{"compound": "Mg2Pd4AuBi", "space_group": "#166", "method": "r2SCAN", "volume of the conventional unit cell (hexagonal axes, Z = 3) [Å³]": 409.5, "volume per atom [Å³]": 17.06}
{"compound": "Ti4Rh8NiPd3", "space_group": "#139", "method": "r2SCAN", "unit cell volume [Å³]": 447.2, "number of formula units Z": 2}